Simulation summary

## trigonal Al5BN6 (P3m1)
LAK results
volume of the unit cell (Z = 1): 117.4 Å³
volume per atom: 9.782 Å³

## trigonal NiSe2 (P-3m1)
DFT (LDA) results
volume of the unit cell (3 atoms): 49.99 Å³
volume per atom: 16.66 Å³

## orthorhombic RuY3 (Pnma)
DFT-PBEsol results
volume of the unit cell: 411.0 Å³
number of atoms in the cell: 16

## cubic NbKO3
rVV10 results
volume of the unit cell: 65.80 Å³
number of atoms in the cell: 5

## monoclinic MnSbTe (P21/c)
r2SCAN+rVV10 results
volume of the unit cell: 318.6 Å³
number of atoms in the cell: 12

## orthorhombic Sn2Ni4Sc3Si2 (Immm)
DFT-r2SCAN results
volume of the unit cell: 349.8 Å³
number of atoms in the cell: 22

## TaTiMo2 (C2/m)
DFT-HSE06 results
volume of the unit cell: 129.3 Å³
number of atoms in the cell: 8

## triclinic AuSeO3 (P-1)
vdW-DF3-opt2 results
volume of the unit cell: 155.4 Å³
number of atoms in the cell: 10
volume per atom: 15.54 Å³